Calculations on a silicon interstitial in benitoite-type BaSi4O9 (in the growth that favours it most) with r2SCAN with HSE06 band edges yield an energy of formation for net charge -2 with the electron chemical potential at the VBM of 15.56 eV and an energy of formation for net charge -3 with the electron chemical potential at the VBM of 22.00 eV.

Calculations on a selenium monovacancy in ZnBeSe2 (I-42d) (in the growth that favours it most) with r2SCAN with HSE06 band edges (remark: further charges may be stable) yield an energy of formation for net charge +2 with the electron chemical potential at the VBM of -0.45 eV, an energy of formation for net charge +1 with the electron chemical potential at the VBM of 1.21 eV, an energy of formation for net charge 0 with the electron chemical potential at the VBM of 2.16 eV, an energy of formation for net charge -1 with the electron chemical potential at the VBM of 5.21 eV, an energy of formation for net charge -2 with the electron chemical potential at the VBM of 8.09 eV and an energy of formation for net charge -3 with the electron chemical potential at the VBM of 11.94 eV.

With r2SCAN+rVV10 with HSE06 band edges, we obtain for niobium substituting for tungsten in W3Se4S2 (P-6m2) (site 1a at 0 0 0, in the growth that favours it most) (remark: further charges may be stable; The perfect crystal gains by a distortion that a defect or a carrier set off in another calculation, so it is probably unstable at 0 K, and these numbers are for the undistorted form) an energy of formation for net charge 0 with the electron chemical potential at the VBM of 0.04 eV and an energy of formation for net charge -1 with the electron chemical potential at the VBM of 0.15 eV.

Calculations on magnesium substituting for aluminum in AgHg2AlTe4 (I-42m) (in the growth that favours it most) with r2SCAN+rVV10 with HSE06 band edges yield an energy of formation for net charge 0 with the electron chemical potential at the VBM of 0.88 eV and an energy of formation for net charge -1 with the electron chemical potential at the VBM of 0.91 eV.

With r2SCAN with HSE06 band edges, we obtain for silicon substituting for nitrogen in SrBe2N2 (I4/mcm) (in the growth that favours it most) an energy of formation for net charge +3 with the electron chemical potential at the VBM of -0.55 eV, an energy of formation for net charge +2 with the electron chemical potential at the VBM of 1.58 eV, an energy of formation for net charge 0 with the electron chemical potential at the VBM of 5.11 eV and an energy of formation for net charge -1 with the electron chemical potential at the VBM of 7.53 eV.

With r2SCAN+rVV10 with HSE06 band edges, we obtain for a silver monovacancy in Rb2AgAs3Se6 (P21/c) (in the growth that favours it most) (remark: further charges may be stable) an energy of formation for net charge 0 with the electron chemical potential at the VBM of 0.61 eV and an energy of formation for net charge -1 with the electron chemical potential at the VBM of 1.19 eV.

With r2SCAN+rVV10 with HSE06 band edges, we obtain for cadmium substituting for copper in CuC2N3 (Cmcm) (in equilibrium with the phases into which the crystal would decompose) an energy of formation for net charge +1 with the electron chemical potential at the VBM of -1.19 eV, an energy of formation for net charge 0 with the electron chemical potential at the VBM of 1.07 eV and an energy of formation for net charge -1 with the electron chemical potential at the VBM of 4.02 eV.

Calculations on a tin interstitial in SnTa2O6 (C2/c) (in the growth that favours it most) with r2SCAN with HSE06 band edges (remark: further charges may be stable) yield an energy of formation for net charge +4 with the electron chemical potential at the VBM of -3.40 eV, an energy of formation for net charge +3 with the electron chemical potential at the VBM of -1.98 eV and an energy of formation for net charge +2 with the electron chemical potential at the VBM of -0.54 eV.

Calculations on a sulfur interstitial in Rb2Pt3S4 (Fmmm) (in the growth that favours it most) with r2SCAN+rVV10 with HSE06 band edges (remark: further charges may be stable) yield an energy of formation for net charge 0 with the electron chemical potential at the VBM of 1.79 eV, an energy of formation for net charge -1 with the electron chemical potential at the VBM of 4.26 eV and an energy of formation for net charge -2 with the electron chemical potential at the VBM of 6.87 eV.

With r2SCAN with HSE06 band edges, we obtain for a calcium antisite on the zinc site in CaZnOS (P63mc) (in the growth that favours it most) an energy of formation for net charge +1 with the electron chemical potential at the VBM of 1.71 eV and an energy of formation for net charge 0 with the electron chemical potential at the VBM of 1.42 eV.

Calculations on a cadmium monovacancy in MgHgCd2Se4 (I-42m) (in the growth that favours it most) with r2SCAN+rVV10 with HSE06 band edges (remark: further charges may be stable) yield an energy of formation for net charge +4 with the electron chemical potential at the VBM of 1.77 eV, an energy of formation for net charge +3 with the electron chemical potential at the VBM of 1.43 eV, an energy of formation for net charge +2 with the electron chemical potential at the VBM of 1.33 eV, an energy of formation for net charge 0 with the electron chemical potential at the VBM of 2.22 eV, an energy of formation for net charge -1 with the electron chemical potential at the VBM of 2.63 eV and an energy of formation for net charge -2 with the electron chemical potential at the VBM of 3.55 eV.

With r2SCAN with HSE06 band edges, we obtain for a zirconium interstitial in ordered Hf0.75Zr0.25O2 (P1) (in the growth that favours it most) (remark: further charges may be stable) an energy of formation for net charge +3 with the electron chemical potential at the VBM of -5.59 eV, an energy of formation for net charge +2 with the electron chemical potential at the VBM of -1.96 eV, an energy of formation for net charge +1 with the electron chemical potential at the VBM of 1.74 eV and an energy of formation for net charge 0 with the electron chemical potential at the VBM of 5.77 eV.

Calculations on zirconium substituting for yttrium in Y(SeO3)F (P21/m) (in the growth that favours it most) with r2SCAN with HSE06 band edges yield an energy of formation for net charge +1 with the electron chemical potential at the VBM of -1.57 eV and an energy of formation for net charge -1 with the electron chemical potential at the VBM of 5.63 eV.

Calculations on fluorine substituting for oxygen in BaLa2PtO5 (P4/mbm) (site 2b at 0 0 0.5, in the growth that favours it most) with r2SCAN with HSE06 band edges yield an energy of formation for net charge +1 with the electron chemical potential at the VBM of -0.86 eV and an energy of formation for net charge -1 with the electron chemical potential at the VBM of 5.28 eV.

With r2SCAN+rVV10 with HSE06 band edges, we obtain for magnesium substituting for lanthanum in LaYTe3 (Cmcm) (in the growth that favours it most) an energy of formation for net charge +1 with the electron chemical potential at the VBM of 1.86 eV, an energy of formation for net charge 0 with the electron chemical potential at the VBM of 1.16 eV and an energy of formation for net charge -1 with the electron chemical potential at the VBM of 1.18 eV.

Calculations on an oxygen interstitial in CuNbO3 (P21/c) (in the growth that favours it most) with r2SCAN with HSE06 band edges (remark: further charges may be stable) yield an energy of formation for net charge 0 with the electron chemical potential at the VBM of 1.96 eV, an energy of formation for net charge -1 with the electron chemical potential at the VBM of 2.70 eV and an energy of formation for net charge -2 with the electron chemical potential at the VBM of 3.83 eV.